DFT results

Calculations on In$_{2}$NiZr$_{6}$ (P$\bar{6}$2m) with HSE12 yield a volume of the conventional unit cell of 194.0 Å³, a number of formula units Z of 1 and a volume per atom of 21.56 Å³.
Calculations on α-cadmium uranate with DFT (r2SCAN) yield a volume of the conventional unit cell (hexagonal axes, 18 atoms) of 226.4 Å³.
Calculations on Al$_{2}$HgSeTe$_{3}$ (P1) with hybrid DFT (HSE06) yield a volume of the conventional unit cell of 218.6 Å³ and a number of formula units Z of 1.
With DFT-PBEsol, we obtain for Mn5Si3-type Si$_{3}$Y$_{5}$ a volume of the conventional unit cell of 381.3 Å³ and a number of formula units Z of 2.
With r²SCAN+rVV10, we obtain for Hf$_{2}$N$_{4}$RbTa (P$\bar{6}$m2) a volume of the conventional unit cell of 104.7 Å³ and a number of atoms in the cell of 8.
With DFT (r2SCAN), we obtain for CsRb2LaF6 (R3) a volume of the conventional unit cell (hexagonal axes, Z = 3) of 704.7 Å³.
Calculations on BH$_{5}$Hg (C2/c) with hybrid DFT (HSE06) yield a volume of the conventional unit cell of 304.3 Å³ and a number of formula units Z of 4.
With DFT (r2SCAN), we obtain for Cu8SeO3 (F-43m) a volume of the conventional unit cell of 727.6 Å³ and a number of formula units Z of 4.
Calculations on Cu$_{2}$In (P4/nmm) with DFT (r2SCAN) yield a volume of the conventional unit cell (Z = 2) of 92.98 Å³ and a volume per atom of 15.50 Å³.
Calculations on Mo$_{2}$Ni$_{2}$W (C2/m) with PET-OMat-S (machine-learned potential) yield a volume of the conventional unit cell of 138.8 Å³ and a number of formula units Z of 2.
With PET-OMat-S (machine-learned potential), we obtain for CuNi$_{2}$Pt (P3m1) a volume of the conventional unit cell (Z = 1) of 50.26 Å³.
With DFT-PBE, we obtain for Cd$_{6}$SSe$_{5}$ (Cm) a volume of the conventional unit cell (24 atoms) of 700.0 Å³.